Computed values

compound & theory & remark & LO phonon frequency at Γ [cm^-1] \\
\hline
NaCl-type InTe & DFT (PBE) & the same as its TO mode, since it is a metal in this method & 77.0 \\